DFT results

r2SCAN+rVV10 gives NbNi5 (Cmmm) a N(E) within ~0.2 eV of E_F of 0.831 states/eV per atom.

HSE12s predicts that a (100) film of TiWCu (about 8 Å thick (on the ordered crystal's own axes), with Ag for the outermost Cu) has a N(E) within ~0.2 eV of E_F of 0.484 states/eV per atom, a spin polarization around the Fermi energy of 24.71 % and a max. atomic spin moment m_s of 1.135 Bohr magnetons.

PBEsol gives W2CoPtSi2 (R-3m, rhombohedral) a N(E) within ~0.2 eV of E_F of 0.792 states/eV per atom.

r²SCAN gives MgAgInAl (Cm, monoclinic) a N(E) within ~0.2 eV of E_F of 0.254 states/eV per atom, a ⟨v_F⟩ of 10.57 10⁵ m/s, a Drude ħω_p (rms average over x, y and z) of 6.323 eV and a directionally averaged resistivity–mean free path product of 14.36 10⁻¹⁶ Ω m².